| crystal | space group | theory | result |
|---|---|---|---|
| Y6C2OS3 | C2/m | r2SCAN | interband part of Im ε(ω) at a photon energy of 3 eV 4.6; interband part of Im ε(ω) at a photon energy of 5 eV 5.6 |
| ordered Zr0.5Ti0.5Rh3 | P63/mmc | r2SCAN | interband part of Im ε(ω) at a photon energy of 3 eV 27; interband part of Im ε(ω) at a photon energy of 5 eV 9.5 |
| HfZrSb | Pnma | r2SCAN | interband part of Im ε(ω) at a photon energy of 0.5 eV 54; interband part of Im ε(ω) at a photon energy of 0.75 eV 41; interband part of Im ε(ω) at a photon energy of 1 eV 26; interband part of Im ε(ω) at a photon energy of 1.25 eV 26; interband part of Im ε(ω) at a photon energy of 1.5 eV 24; interband part of Im ε(ω) at a photon energy of 2 eV 18 |
| Mg4SrGe2 | P42/mnm | r2SCAN | interband part of Im ε(ω) at a photon energy of 3 eV 15; interband part of Im ε(ω) at a photon energy of 5 eV 4.7 |
| AuPdCaBa | R3m | r2SCAN | interband part of Im ε(ω) at a photon energy of 3 eV 7.3; interband part of Im ε(ω) at a photon energy of 5 eV 3.9 |
| Al4Au3Ca2Ge | P-4m2 | r2SCAN | interband part of Im ε(ω) at a photon energy of 0.5 eV 83; interband part of Im ε(ω) at a photon energy of 0.75 eV 48; interband part of Im ε(ω) at a photon energy of 1 eV 36; interband part of Im ε(ω) at a photon energy of 1.25 eV 27; interband part of Im ε(ω) at a photon energy of 1.5 eV 20; interband part of Im ε(ω) at a photon energy of 2 eV 13 |
| Co2NdB2 | P21/c | r2SCAN | interband part of Im ε(ω) at a photon energy of 3 eV 10; interband part of Im ε(ω) at a photon energy of 5 eV 8.4 |
| PtCoBa2N | P4/mmm | r2SCAN | interband part of Im ε(ω) at a photon energy of 3 eV 11; interband part of Im ε(ω) at a photon energy of 5 eV 4.5 |
| CuCoP | P4/nmm | r2SCAN | interband part of Im ε(ω) at a photon energy of 3 eV 9.6; interband part of Im ε(ω) at a photon energy of 5 eV 6.5 |
| Sn2Ag8Mg | Immm | r2SCAN | interband part of Im ε(ω) at a photon energy of 3 eV 6.2; interband part of Im ε(ω) at a photon energy of 5 eV 3.4 |
| Sr4IrGa3 | Pmm2 | r2SCAN | interband part of Im ε(ω) at a photon energy of 0.5 eV 44; interband part of Im ε(ω) at a photon energy of 0.75 eV 34; interband part of Im ε(ω) at a photon energy of 1 eV 28; interband part of Im ε(ω) at a photon energy of 1.25 eV 15; interband part of Im ε(ω) at a photon energy of 1.5 eV 15; interband part of Im ε(ω) at a photon energy of 2 eV 12 |
| CoNbTe5 | Cmcm | r2SCAN+rVV10 | interband part of Im ε(ω) at a photon energy of 3 eV 13; interband part of Im ε(ω) at a photon energy of 5 eV 7.7 |
| SnPdSr | Pnma | r2SCAN | interband part of Im ε(ω) at a photon energy of 3 eV 10; interband part of Im ε(ω) at a photon energy of 5 eV 5.5 |
| Ga5RhSc2 | I4/mmm | r2SCAN | interband part of Im ε(ω) at a photon energy of 0.5 eV 87; interband part of Im ε(ω) at a photon energy of 0.75 eV 61; interband part of Im ε(ω) at a photon energy of 1 eV 39; interband part of Im ε(ω) at a photon energy of 1.25 eV 28; interband part of Im ε(ω) at a photon energy of 1.5 eV 26; interband part of Im ε(ω) at a photon energy of 2 eV 23 |
| Mg5Pd3 | P-62m | r2SCAN | interband part of Im ε(ω) at a photon energy of 3 eV 8.6; interband part of Im ε(ω) at a photon energy of 5 eV 4.1 |
| ScTi3Ga3 | P63/m | r2SCAN | interband part of Im ε(ω) at a photon energy of 0.5 eV 56; interband part of Im ε(ω) at a photon energy of 0.75 eV 43; interband part of Im ε(ω) at a photon energy of 1 eV 36; interband part of Im ε(ω) at a photon energy of 1.25 eV 30; interband part of Im ε(ω) at a photon energy of 1.5 eV 28; interband part of Im ε(ω) at a photon energy of 2 eV 23 |
| HfRh2Ge | I4/mmm | r2SCAN | interband part of Im ε(ω) at a photon energy of 3 eV 22; interband part of Im ε(ω) at a photon energy of 5 eV 15 |
| GaMo5Nb6 | Immm | r2SCAN | interband part of Im ε(ω) at a photon energy of 0.5 eV 84; interband part of Im ε(ω) at a photon energy of 0.75 eV 76; interband part of Im ε(ω) at a photon energy of 1 eV 60; interband part of Im ε(ω) at a photon energy of 1.25 eV 47; interband part of Im ε(ω) at a photon energy of 1.5 eV 44; interband part of Im ε(ω) at a photon energy of 2 eV 32 |
| Ba2Pt6InGe | C2/m | r2SCAN | interband part of Im ε(ω) at a photon energy of 3 eV 12; interband part of Im ε(ω) at a photon energy of 5 eV 4.9 |
| EuAg2Al3 | P6/mmm | r2SCAN | interband part of Im ε(ω) at a photon energy of 3 eV 14; interband part of Im ε(ω) at a photon energy of 5 eV 5.4 |
| CuNaTeSe3 | P21/m | r2SCAN+rVV10 | interband part of Im ε(ω) at a photon energy of 0.5 eV 1.8; interband part of Im ε(ω) at a photon energy of 0.75 eV 6.0; interband part of Im ε(ω) at a photon energy of 1 eV 5.4; interband part of Im ε(ω) at a photon energy of 1.25 eV 7.6; interband part of Im ε(ω) at a photon energy of 1.5 eV 9.9; interband part of Im ε(ω) at a photon energy of 2 eV 17 |
| GaMgSc2C | P4/mmm | r2SCAN | interband part of Im ε(ω) at a photon energy of 0.5 eV 22; interband part of Im ε(ω) at a photon energy of 0.75 eV 26; interband part of Im ε(ω) at a photon energy of 1 eV 16; interband part of Im ε(ω) at a photon energy of 1.25 eV 13; interband part of Im ε(ω) at a photon energy of 1.5 eV 13; interband part of Im ε(ω) at a photon energy of 2 eV 13 |
| BaCu5Al2 | Immm | r2SCAN | interband part of Im ε(ω) at a photon energy of 3 eV 7.1; interband part of Im ε(ω) at a photon energy of 5 eV 5.7 |
| Ga2AgPd7 | I4/mmm | r2SCAN | interband part of Im ε(ω) at a photon energy of 3 eV 11; interband part of Im ε(ω) at a photon energy of 5 eV 5.5 |
| Zn4Cu2Pd | I4/mmm | r2SCAN | interband part of Im ε(ω) at a photon energy of 0.5 eV 91; interband part of Im ε(ω) at a photon energy of 0.75 eV 56; interband part of Im ε(ω) at a photon energy of 1 eV 32; interband part of Im ε(ω) at a photon energy of 1.25 eV 28; interband part of Im ε(ω) at a photon energy of 1.5 eV 13; interband part of Im ε(ω) at a photon energy of 2 eV 5.1 |
| Ru2La | P63/mmc | r2SCAN | interband part of Im ε(ω) at a photon energy of 0.5 eV 96; interband part of Im ε(ω) at a photon energy of 0.75 eV 85; interband part of Im ε(ω) at a photon energy of 1 eV 54; interband part of Im ε(ω) at a photon energy of 1.25 eV 43; interband part of Im ε(ω) at a photon energy of 1.5 eV 46; interband part of Im ε(ω) at a photon energy of 2 eV 33 |
| Pt4Mg5Ge | P4/mmm | r2SCAN | interband part of Im ε(ω) at a photon energy of 0.5 eV 91; interband part of Im ε(ω) at a photon energy of 0.75 eV 45; interband part of Im ε(ω) at a photon energy of 1 eV 32; interband part of Im ε(ω) at a photon energy of 1.25 eV 26; interband part of Im ε(ω) at a photon energy of 1.5 eV 20; interband part of Im ε(ω) at a photon energy of 2 eV 14 |
| Rh2LaGeP | P4/nmm | r2SCAN | interband part of Im ε(ω) at a photon energy of 0.5 eV 55; interband part of Im ε(ω) at a photon energy of 0.75 eV 37; interband part of Im ε(ω) at a photon energy of 1 eV 38; interband part of Im ε(ω) at a photon energy of 1.25 eV 29; interband part of Im ε(ω) at a photon energy of 1.5 eV 18; interband part of Im ε(ω) at a photon energy of 2 eV 12 |
| ScNi2Zn3 | P6/mmm | r2SCAN | interband part of Im ε(ω) at a photon energy of 0.5 eV 39; interband part of Im ε(ω) at a photon energy of 0.75 eV 27; interband part of Im ε(ω) at a photon energy of 1 eV 25; interband part of Im ε(ω) at a photon energy of 1.25 eV 15; interband part of Im ε(ω) at a photon energy of 1.5 eV 14; interband part of Im ε(ω) at a photon energy of 2 eV 12 |
| CaYPt2 | Pmn21 | r2SCAN | interband part of Im ε(ω) at a photon energy of 3 eV 15; interband part of Im ε(ω) at a photon energy of 5 eV 6.7 |
| SrRh6GeAs3 | P-6m2 | r2SCAN | interband part of Im ε(ω) at a photon energy of 3 eV 14; interband part of Im ε(ω) at a photon energy of 5 eV 7.2 |
| CaC2-type LuC2 | I4/mmm | r2SCAN | interband part of Im ε(ω) at a photon energy of 3 eV 0.08; interband part of Im ε(ω) at a photon energy of 5 eV 3.0 |